First-principles data

With DFT (r2SCAN), we obtain for the (110) face of Ga1 Si64 (P-43m, #215) (terminated by 16 Si, with 16 Si and 16 Si beneath) a work function of 5.11 eV.

With r2SCAN+rVV10 with HSE06 band edges, we obtain for an Al(110) (Fm-3m) contact on Ca3BiN(110) (Pm-3m) (remark: this method failed a lab check: a barrier's change between two metals on one substrate) an electron barrier of 0.266 eV.

Calculations on Bi1 S1 Sb1 Se2 (P2/m, #10) with HSE06+D3(BJ) yield a formation energy of -0.37 eV per atom.

With DFT (r2SCAN), we obtain for Ga1 Mn1 Ni1 Pd1 (F-43m, #216) a formation energy of -0.43 eV per atom.